Simulation summary

MgH2F6 [C2/c] | r2SCAN | electron DOS effective mass: 43 m_e | CB effective density of states at room temperature: 7e+21 cm^-3 | spacing of the two lowest CBs: 0.00 eV | hole mass: 35 m_e | valence band DOS mass: 38 m_e | effective density of states for holes at room temperature: 5.9e+21 cm^-3
monoclinic RbZrS2F [No. 11] | r²SCAN+rVV10 | electron DOS effective mass: 3.1 m_e | CB effective density of states at room temperature: 1.4e+20 cm^-3 | spacing of the two lowest CBs: 0.27 eV | hole mass: 0.71 m_e | valence band DOS mass: 2.7 m_e | effective density of states for holes at room temperature: 1.1e+20 cm^-3
triclinic C8H9CuN5O3S [No. 2] | r²SCAN+rVV10 | electron DOS effective mass: 11 m_e | CB effective density of states at room temperature: 9.3e+20 cm^-3 | energy offset of the next same-spin conduction band: 0.00 eV | energy distance to the bottom of the conduction band of opposite spin: 0.28 eV | hole mass: 2.8 m_e | valence band DOS mass: 2.5 m_e
monazite PrPO4 | r2SCAN | electron DOS effective mass: 2.0 m_e | CB effective density of states at room temperature: 7.3e+19 cm^-3 | spacing of the two lowest CBs: 0.00 eV | hole mass: 4.5 m_e | valence band DOS mass: 4.7 m_e | effective density of states for holes at room temperature: 2.6e+20 cm^-3
orthorhombic Fr3WH7 [No. 42] | r2SCAN | electron DOS effective mass: 0.85 m_e | CB effective density of states at room temperature: 2e+19 cm^-3 | energy offset of the next same-spin conduction band: 0.44 eV | hole mass: 12 m_e | valence band DOS mass: 9.1 m_e | effective density of states for holes at room temperature: 6.9e+20 cm^-3
monoclinic Tl2UGeTe4 [No. 10] | r²SCAN+rVV10 | electron DOS effective mass: 4.2 m_e | CB effective density of states at room temperature: 2.1e+20 cm^-3 | energy offset of the next same-spin conduction band: 0.23 eV | hole mass: 1.2 m_e | valence band DOS mass: 3.9 m_e | effective density of states for holes at room temperature: 1.9e+20 cm^-3
monoclinic ScTi2O5 [No. 9] | r²SCAN+U | electron DOS effective mass: 7.9 m_e | CB effective density of states at room temperature: 5.6e+20 cm^-3 | energy offset of the next same-spin conduction band: 0.02 eV | energy distance to the bottom of the conduction band of opposite spin: 0.10 eV | hole mass: 5.9 m_e | valence band DOS mass: 3.1 m_e
orthorhombic Cs3RhO3 [No. 63] | r²SCAN+rVV10 | electron DOS effective mass: 7.3 m_e | CB effective density of states at room temperature: 4.9e+20 cm^-3 | spacing of the two lowest CBs: 0.00 eV | hole mass: 5.5 m_e | valence band DOS mass: 8.9 m_e | effective density of states for holes at room temperature: 6.6e+20 cm^-3
triclinic Na2CeCrF8 [No. 2] | r²SCAN+U | electron DOS effective mass: 4.3 m_e | CB effective density of states at room temperature: 2.2e+20 cm^-3 | energy offset of the next same-spin conduction band: 0.31 eV | energy distance to the bottom of the conduction band of opposite spin: 0.90 eV | valence band DOS mass: 33 m_e | effective density of states for holes at room temperature: 4.8e+21 cm^-3
YbCl2 [Pbca] | r2SCAN | electron DOS effective mass: 0.36 m_e | CB effective density of states at room temperature: 5.5e+18 cm^-3 | spacing of the two lowest CBs: 0.38 eV | VB1–VB2 splitting: 0.00 eV
NaAg2Br3 [I4/mmm] | r²SCAN+rVV10 | electron DOS effective mass: 0.25 m_e | CB effective density of states at room temperature: 3.2e+18 cm^-3 | spacing of the two lowest CBs: 1.55 eV | hole mass: 0.65 m_e | valence band DOS mass: 4.2 m_e | effective density of states for holes at room temperature: 2.1e+20 cm^-3
CsLi2I2Cl [Cmcm] | r²SCAN+rVV10 | electron DOS effective mass: 0.40 m_e | CB effective density of states at room temperature: 6.2e+18 cm^-3 | spacing of the two lowest CBs: 0.12 eV | hole mass: 1.4 m_e | valence band DOS mass: 4.0 m_e | effective density of states for holes at room temperature: 2e+20 cm^-3
monoclinic Na3CrRh2Se6 [No. 12] | r2SCAN | electron DOS effective mass: 1.7 m_e | CB effective density of states at room temperature: 5.6e+19 cm^-3 | energy offset of the next same-spin conduction band: 0.13 eV | hole mass: 2.3 m_e | valence band DOS mass: 3.0 m_e | effective density of states for holes at room temperature: 1.3e+20 cm^-3
orthorhombic Ca2Si [No. 62] | r2SCAN | electron DOS effective mass: 0.39 m_e | CB effective density of states at room temperature: 6.2e+18 cm^-3 | spacing of the two lowest CBs: 0.64 eV | hole mass: 0.56 m_e | valence band DOS mass: 0.90 m_e | effective density of states for holes at room temperature: 2.1e+19 cm^-3
monoclinic CaLaAgSe3 [No. 11] | r²SCAN+rVV10 | electron DOS effective mass: 0.68 m_e | CB effective density of states at room temperature: 1.4e+19 cm^-3 | spacing of the two lowest CBs: 0.41 eV | hole mass: 0.97 m_e | valence band DOS mass: 2.9 m_e | effective density of states for holes at room temperature: 1.3e+20 cm^-3
orthorhombic Rb2Li5B7O14 [No. 40] | r2SCAN | electron DOS effective mass: 0.62 m_e | CB effective density of states at room temperature: 1.2e+19 cm^-3 | spacing of the two lowest CBs: 0.15 eV | hole mass: 9.1 m_e | valence band DOS mass: 8.6 m_e | effective density of states for holes at room temperature: 6.3e+20 cm^-3
Rb4LaCe3Se8 [R-3m] | r²SCAN+rVV10 | electron DOS effective mass: 12 m_e | CB effective density of states at room temperature: 1e+21 cm^-3 | energy offset of the next same-spin conduction band: 0.00 eV | energy distance to the bottom of the conduction band of opposite spin: 0.05 eV | valence band DOS mass: 21 m_e | effective density of states for holes at room temperature: 2.4e+21 cm^-3
TaNbVO6 [P-31c] | r²SCAN+U | electron DOS effective mass: 4.1 m_e | CB effective density of states at room temperature: 2.1e+20 cm^-3 | energy offset of the next same-spin conduction band: 0.00 eV | hole mass: 9.1 m_e | valence band DOS mass: 9.8 m_e | effective density of states for holes at room temperature: 7.7e+20 cm^-3
rhombohedral BaCa2V2O8 [No. 148] | r2SCAN | electron DOS effective mass: 14 m_e | CB effective density of states at room temperature: 1.3e+21 cm^-3 | spacing of the two lowest CBs: 0.03 eV | hole mass: 5.6 m_e | valence band DOS mass: 18 m_e | effective density of states for holes at room temperature: 1.9e+21 cm^-3
orthorhombic Na2VO(SO4)2 [No. 19] | r²SCAN+U | electron DOS effective mass: 12 m_e | CB effective density of states at room temperature: 1.1e+21 cm^-3 | energy offset of the next same-spin conduction band: 0.00 eV | energy distance to the bottom of the conduction band of opposite spin: 0.75 eV | hole mass: 11 m_e | valence band DOS mass: 8.6 m_e
C23H16S [P-1] | r²SCAN+rVV10 | electron DOS effective mass: 5.9 m_e | CB effective density of states at room temperature: 3.6e+20 cm^-3 | spacing of the two lowest CBs: 0.04 eV | hole mass: 8.5 m_e | valence band DOS mass: 9.9 m_e | effective density of states for holes at room temperature: 7.8e+20 cm^-3
hexagonal ScHBrCl [No. 186] | r²SCAN+rVV10 | electron DOS effective mass: 7.5 m_e | CB effective density of states at room temperature: 5.1e+20 cm^-3 | spacing of the two lowest CBs: 0.00 eV | hole mass: 1.3 m_e | valence band DOS mass: 2.1 m_e | effective density of states for holes at room temperature: 7.7e+19 cm^-3
C20H22AuF6N2O6Sb [P-1] | r²SCAN+rVV10 | electron DOS effective mass: 4.2 m_e | CB effective density of states at room temperature: 2.2e+20 cm^-3 | spacing of the two lowest CBs: 0.36 eV | hole mass: 4.5 m_e | valence band DOS mass: 7.2 m_e | effective density of states for holes at room temperature: 4.8e+20 cm^-3
tetragonal Cs2AlHF4 [No. 123] | r2SCAN | electron DOS effective mass: 0.93 m_e | CB effective density of states at room temperature: 2.3e+19 cm^-3 | spacing of the two lowest CBs: 1.66 eV | hole mass: 6.0 m_e | valence band DOS mass: 12 m_e | effective density of states for holes at room temperature: 1e+21 cm^-3